Computed values

DFT-r2SCAN predicts that AlSiO2N (#9) has a net moment of 0.00 μB/formula unit. r²SCAN+D4 predicts that CaY14HfON15 (P4/mmm) has a net moment of 0.00 μB/formula unit. DFT-PBE gives Sc3SnB4 (#47) a net moment of 0.00 μB/formula unit. r²SCAN+rVV10 predicts that FeGa2Al6 (P-62m) has a net moment of 0.00 μB/formula unit. DFT-PBEsol predicts that HfFeSi (#62) has a net moment of 0.00 μB/formula unit. DFT-PBE predicts that MoRe2Te4 (#2) has a net moment of 0.00 μB/formula unit. DFT-r2SCAN gives Bi3Sc9N8 (#164) a net moment of 0.00 μB/formula unit. DFT-r2SCAN predicts that Sc4RuBi (#15) has a net moment of 0.89 μB/formula unit. DFT-r2SCAN gives Cu2CdSiTeS3 (#8) a net moment of 0.00 μB/formula unit. r²SCAN+U predicts that Co3F10 (#2) has a net moment of 3.00 μB/formula unit. DFT-PBEsol gives EuZrO2Cl2 (#99) (remark: another spin order may be lower) a net moment of 6.85 μB/formula unit. DFT-r2SCAN predicts that MnVPt6Ni (#42) (remark: doubtful; another spin order may be lower) has a net moment of 4.03 μB/formula unit.